SnPd$_2$Sr$_2$ [Fdd2] / r2SCAN / energy above hull (E$_{hull}$) 0.0 meV/atom / atomisation energy per atom 3.80 eV per atom / N(E$_F$) 0.09 per eV per atom / Sommerfeld constant without mass enhancement 1.05 mJ/(mol K²) / crystallographic density D$_x$ 6.49 g/cm³ / SOC-corrected formation energy -0.783 eV per atom
In$_3$AuPd$_5$ [P6$_3$/mcm] / r2SCAN / energy above hull (E$_{hull}$) 32 meV/atom / atomisation energy per atom 3.96 eV per atom / N(E$_F$) 0.33 per eV per atom / Sommerfeld constant without mass enhancement 7.11 mJ/(mol K²) / crystallographic density D$_x$ 11.66 g/cm³ / SOC-corrected formation energy -0.505 eV per atom
Ga$_4$Ag$_5$Ba$_2$ [C2/m] / r2SCAN / energy above hull (E$_{hull}$) 111 meV/atom / atomisation energy per atom 2.92 eV per atom / N(E$_F$) 0.46 per eV per atom / Sommerfeld constant without mass enhancement 11.9 mJ/(mol K²) / crystallographic density D$_x$ 6.86 g/cm³
CuPtPa [P6$_3$/mmc] / r2SCAN / energy above hull (E$_{hull}$) 2 meV/atom / atomisation energy per atom 5.98 eV per atom / N(E$_F$) 0.62 per eV per atom / Sommerfeld constant without mass enhancement 4.41 mJ/(mol K²) / crystallographic density D$_x$ 14.89 g/cm³ / SOC-corrected formation energy -0.689 eV per atom
Ni$_{16}$Zr$_3$Lu$_5$As$_{12}$ [P$\bar{6}$2m] / r2SCAN / energy above hull (E$_{hull}$) 0.0 meV/atom / atomisation energy per atom 4.95 eV per atom / N(E$_F$) 0.49 per eV per atom / Sommerfeld constant without mass enhancement 41.4 mJ/(mol K²) / crystallographic density D$_x$ 9.29 g/cm³
Co2TiGa [Fm-3m] / r2SCAN / energy above hull (E$_{hull}$) 0.0 meV/atom / atomisation energy per atom 4.75 eV per atom / N(E$_F$) 0.26 per eV per atom / Sommerfeld constant without mass enhancement 2.44 mJ/(mol K²) / crystallographic density D$_x$ 7.94 g/cm³
SrAm3V4O16 [P-4m2] / r2SCAN / energy above hull (E$_{hull}$) 0.0 meV/atom / atomisation energy per atom 5.99 eV per atom / N(E$_F$) 0.39 per eV per atom / Sommerfeld constant without mass enhancement 22.3 mJ/(mol K²) / crystallographic density D$_x$ 6.22 g/cm³ / SOC-corrected formation energy -2.990 eV per atom
GdP [Fm$\bar{3}$m] / r2SCAN / energy above hull (E$_{hull}$) 0.0 meV/atom / atomisation energy per atom 5.49 eV per atom / N(E$_F$) 0.08 per eV per atom / Sommerfeld constant without mass enhancement 0.36 mJ/(mol K²) / crystallographic density D$_x$ 6.60 g/cm³ [experiment: density 6.668 g/cm³ (X-ray)]
CaFeRuAs2 [I-4m2] / r2SCAN / energy above hull (E$_{hull}$) 87 meV/atom / atomisation energy per atom 4.35 eV per atom / N(E$_F$) 0.28 per eV per atom / Sommerfeld constant without mass enhancement 3.25 mJ/(mol K²) / crystallographic density D$_x$ 6.23 g/cm³
Bi$_8$Pd$_4$Ca$_3$ [Pbam] / r2SCAN+rVV10 / energy above hull (E$_{hull}$) 0.0 meV/atom / atomisation energy per atom 3.55 eV per atom / N(E$_F$) 0.37 per eV per atom / Sommerfeld constant without mass enhancement 13.1 mJ/(mol K²) / crystallographic density D$_x$ 9.55 g/cm³ / SOC-corrected formation energy -0.537 eV per atom
SrZn6Ga2 [P4/mmm] / r2SCAN / energy above hull (E$_{hull}$) 94 meV/atom / atomisation energy per atom 2.01 eV per atom / N(E$_F$) 0.26 per eV per atom / Sommerfeld constant without mass enhancement 5.40 mJ/(mol K²) / crystallographic density D$_x$ 6.57 g/cm³
Ga$_5$AgY$_6$ [Cmmm] / r2SCAN / energy above hull (E$_{hull}$) 85 meV/atom / atomisation energy per atom 4.09 eV per atom / N(E$_F$) 0.45 per eV per atom / Sommerfeld constant without mass enhancement 12.7 mJ/(mol K²) / crystallographic density D$_x$ 5.97 g/cm³
Pd$_5$Mg$_2$Sb [Pbam] / r2SCAN / energy above hull (E$_{hull}$) 0.0 meV/atom / atomisation energy per atom 3.95 eV per atom / N(E$_F$) 0.39 per eV per atom / Sommerfeld constant without mass enhancement 7.28 mJ/(mol K²) / crystallographic density D$_x$ 9.15 g/cm³ / SOC-corrected formation energy -0.633 eV per atom
RhCoP [P4/nmm] / r2SCAN / energy above hull (E$_{hull}$) 47 meV/atom / atomisation energy per atom 5.12 eV per atom / N(E$_F$) 0.55 per eV per atom / Sommerfeld constant without mass enhancement 3.93 mJ/(mol K²) / crystallographic density D$_x$ 9.04 g/cm³
A-site-ordered perovskite YCu3Mn4O12 [Im-3] / r2SCAN+U / energy above hull (E$_{hull}$) 11 meV/atom / N(E$_F$) 0.17 per eV per atom / Sommerfeld constant without mass enhancement 8.0 mJ/(mol K²) / crystallographic density D$_x$ 6.01 g/cm³
Al$_2$Zr$_3$O [P4$_1$32] / r2SCAN / energy above hull (E$_{hull}$) 4 meV/atom / atomisation energy per atom 5.84 eV per atom / N(E$_F$) 0.30 per eV per atom / Sommerfeld constant without mass enhancement 4.32 mJ/(mol K²) / crystallographic density D$_x$ 5.71 g/cm³